## Pd₂InTe in No. 187
r2SCAN meta-GGA results
elastic constant C13: 91.55 GPa
elastic constant C33: 140.2 GPa
elastic constant C44: 52.39 GPa
Poisson's ratio (Hill average): 0.376
longitudinal speed of sound in a polycrystal: 3.990 km/s
transverse speed of sound in a polycrystal: 1.779 km/s

## MnFe3Co3Pt in P4mm
DFT-LDA results
remark: not the ground state; doubtful
elastic constant C13: 167.1 GPa
elastic constant C33: 368.9 GPa
elastic constant C44: 212.9 GPa
largest spin moment on one atom: 2.346 μB
magnetocrystalline anisotropy (positive for an easy axis): 0.257 meV/atom
magnetocrystalline anisotropy per volume (positive for an easy axis): 3.877 MJ/m³

## Zr₂SnN in No. 160
DFT (PBEsol) results
elastic constant C13: 103.0 GPa
elastic constant C33: 268.2 GPa
elastic constant C44: 90.96 GPa
Drude plasma energy (mean over directions): 5.114 eV
Drude plasma energy (in the basal plane): 5.797 eV
Drude plasma energy (along c): 3.355 eV

## V2ZnPd5 in I4/mmm
DFT (PBEsol) results
elastic constant C13: 157.8 GPa
elastic constant C33: 259.7 GPa
elastic constant C44: 104.8 GPa
largest spin moment on one atom: 1.896 μB
Poisson's ratio (Hill average): 0.316
longitudinal speed of sound in a polycrystal: 5.379 km/s

## Mg3HgSe2Te2 in R3m
DFT (PBEsol) results
elastic constant C13: 29.00 GPa
elastic constant C33: 65.68 GPa
elastic constant C44: 12.01 GPa
Poisson's ratio (Hill average): 0.355
longitudinal speed of sound in a polycrystal: 3.549 km/s
transverse speed of sound in a polycrystal: 1.684 km/s

## WRh in No. 123
DFT (PBEsol) results
elastic constant C13: 214.4 GPa
elastic constant C33: 541.0 GPa
elastic constant C44: 209.2 GPa
Poisson's ratio (Hill average): 0.276
longitudinal speed of sound in a polycrystal: 5.786 km/s
transverse speed of sound in a polycrystal: 3.217 km/s